GW (G0W0 from r2SCAN) run on rutile SnO2 in P4_2/mnm, [001] axis strained uniaxially by +1.2% finished: calculated lowest direct band-gap energy E_dir = 2.856 eV [expt.: unstrained SnO2 (rutile, P42/mnm): band gap = 3.7 eV (0 K)]
revPBE0 run on Rb4CuAgP2 in C2/m, C2/m order with 33% unlike pairs finished: calculated Eg = 2.55 eV
DFT (r2SCAN) run on rhombohedral Si3Ge6C in R3m, [0001] axis strained uniaxially by +2% finished: calculated Eg = 0.00 eV
DFT (LDA) run on Na2IrBr6 in Fm-3m finished: N(E) within ~0.2 eV of EF = 0.777 states/eV per atom
r2SCAN+rVV10 run on rhombohedral CsIn2NpBr6 in R3 finished: nearest-neighbour Np–Br distance = 2.88 Å, nearest-neighbour In–Br distance = 3.10 Å, nearest-neighbour Cs–Br distance = 3.47 Å
DFT (r2SCAN) run on CaCuP2O7 in P-1 finished: energy above the hull (EAH) = 24 meV per atom, cohesive energy (E_coh) = 5.36 eV atom⁻¹, density = 3.59 g/cm³
DFT (r2SCAN) run on Ti3V3Sb2 in Pmm2 finished: minimum Ti–Ti interatomic distance = 2.54 Å, nearest-neighbour Ti–V distance = 2.54 Å, minimum V–V interatomic distance = 2.54 Å, nearest-neighbour V–Sb distance = 2.83 Å, nearest-neighbour Ti–Sb distance = 2.84 Å
DFT (r2SCAN) run on tetragonal ScCo2B2 in I4/mmm, isolated Cu solute atom finished: solution energy of Cu = 0.70 eV, enthalpy of dissolution per Cu atom at saturation = 0.70 eV, volume change per Cu solute atom = -0.4 Å3, solution enthalpy difference (at saturation minus from the element) = 0.00 eV